First-principles data

Crystal, Space group, Theory, "Unit cell volume (hexagonal axes, 18 atoms) [Å³]", Volume per atom [Å³]
yttrium oxide bromide (YOBr), R3̄m, r2SCAN+rVV10, 374.4, 20.80